## trigonal RbTlPuCl₆ in P-31c
r2SCAN+rVV10 results
unit-cell volume (18 atoms): 603.9 Å³